Calculated properties

formula, space group, method, result
rhombohedral InY₂P, R-3m, SevenNet-0 (machine-learned potential), "volume of the conventional unit cell (hexagonal axes, 12 atoms) 313.1 Å³; volume per atom 26.09 Å³"
monoclinic Sn₅PbS₆, C2/m, hybrid DFT (HSE06), volume of the conventional unit cell (Z = 2) 591.6 Å³; volume per atom 24.65 Å³
hexagonal MoHfS₂Te₂, P-6m2, optPBE-vdW, volume of the conventional unit cell (Z = 1) 140.2 Å³; volume per atom 23.36 Å³
monoclinic LiPS₃, C2/m, MACE-MPA-0 (machine-learned potential), volume of the conventional unit cell (Z = 4) 442.9 Å³
hexagonal GaMo₄GeC₂, P-6m2, DFT (r2SCAN), volume of the conventional unit cell (Z = 1) 106.6 Å³
trigonal Pt₆Pd₃RuMn₂, P-3m1, DFT (r2SCAN), volume of the conventional unit cell (Z = 1) 179.8 Å³; volume per atom 14.98 Å³
cubic YBaKH₆, F-43m, DFT (r2SCAN), volume of the conventional unit cell 661.7 Å³; number of formula units Z 4; volume per atom 18.38 Å³
Ba2O(O2), I41/amd, HSEsol, volume of the conventional unit cell 355.0 Å³; number of atoms in the cell 20
orthorhombic FeCo, Cmme, DFT (PBEsol), volume of the conventional unit cell 86.79 Å³; number of formula units Z 4; volume per atom 10.85 Å³
tetragonal Al₄ZnCoHf, P4/mmm, DFT (r2SCAN), volume of the conventional unit cell (7 atoms) 108.8 Å³; volume per atom 15.54 Å³
orthorhombic MoV₅, Cmmm, DFT (r2SCAN), volume of the conventional unit cell 164.4 Å³; number of atoms in the cell 12; volume per atom 13.70 Å³
MgCd2S3, Immm, MACE-MPA-0 (machine-learned potential), volume of the conventional unit cell 239.0 Å³; number of atoms in the cell 12
Co3Ni2Be4P, P4mm, DFT (r2SCAN), volume of the conventional unit cell 176.2 Å³; number of formula units Z 2; volume per atom 8.810 Å³
orthorhombic BaGeBi₂, Cmcm, DFT (LDA), volume of the conventional unit cell 489.2 Å³; number of atoms in the cell 16
BaCaZr2O6, Cmmm, r²SCAN+D3(BJ), volume of the conventional unit cell (20 atoms) 280.5 Å³; volume per atom 14.03 Å³
2H-gallium(II) sulfide, -, DFT (PBE), volume of the conventional unit cell (8 atoms) 202.9 Å³; volume per atom 25.36 Å³